Pt1 Zn16 Zr2 (R3m, #160) by r²SCAN -> E_hull 10 meV atom⁻¹, crystal binding energy relative to isolated atoms 2.40 eV atom⁻¹, DOS at the Fermi level 0.29 per eV per atom, Sommerfeld constant without mass enhancement 12.9 mJ/(mol K²), density ρ 8.46 g/cm^3, spin-orbit-corrected formation energy per atom -0.258 eV atom⁻¹